Simulation summary

Task: estimate the DFT-PBEsol result for the Th-Al-Pt compound ThAl2Pt (Cmcm).
Answer: unit cell volume 316.5 Å³ and number of atoms in the cell 16

Q: What does r2SCAN+U give for CsCuCrF6 (Imma)?
A: The unit cell volume is 550.1 Å³ and the number of formula units Z is 4.

Task: estimate the DFT-PBEsol result for Cu2HgPbTe4 (copper mercury lead telluride) (I-42m).
Answer: unit cell volume (16 atoms) 484.3 Å³

Q: What does EAM (force field) give for the Mg-Ni-Au compound Mg2NiAu (Fm-3m)?
A: The unit cell volume is 288.6 Å³ and the number of atoms in the cell is 16.

Q: What does r2SCANh give for Mg11RuW12O48 (magnesium ruthenium tungsten oxide) (P2)?
A: The unit cell volume (72 atoms) is 782.6 Å³.

Q: What does r2SCAN+rVV10 give for TiCl2F2 (C2/m)?
A: The unit cell volume is 392.2 Å³, the number of formula units Z is 4 and the volume per atom is 19.61 Å³.

Task: estimate the HISS+SOC result for NbZn2 (P6/mmm).
Answer: unit cell volume 45.73 Å³ and number of atoms in the cell 3

Task: estimate the DFT-PBEsol result for AgInTe2 (Pna21).
Answer: unit cell volume 528.2 Å³ and number of formula units Z 4

Task: estimate the MACE-MPA-0 (machine-learned potential) result for Zr2N (zirconium nitride) (P4_2/mnm).
Answer: unit cell volume 97.51 Å³ and number of formula units Z 2

Task: estimate the DFT-r2SCAN result for Cd3Al2SnO8 (cadmium aluminum tin oxide) (Cm).
Answer: unit cell volume (28 atoms) 343.0 Å³ and volume per atom 12.25 Å³

Q: What does DFT-PBE give for the Ru-Ir compound Ru2Ir (Immm)?
A: The unit cell volume is 84.15 Å³ and the number of atoms in the cell is 6.

Q: What does MACE-MPA-0 (machine-learned potential) give for RbYTe2 (P-3m1)?
A: The unit cell volume (4 atoms) is 154.1 Å³.

Q: What does DFT-r2SCAN give for the Ca-Ga-Al compound CaGa3Al (I4mm)?
A: The unit cell volume (10 atoms) is 201.8 Å³.

Task: estimate the rVV10 result for the Mg-Co-Ga compound MgCo4Ga3 (P4/mmm).
Answer: unit cell volume 99.15 Å³ and number of formula units Z 1

Q: What does DFT-r2SCAN give for Ca(PF6)Cl (P-1)?
A: The unit cell volume (Z = 2) is 267.5 Å³ and the volume per atom is 14.86 Å³.

Task: estimate the DFT-PBEsol result for Cs2Ba2AsSb (P4mm) (remark: doubtful).
Answer: unit cell volume 281.0 Å³ and number of formula units Z 1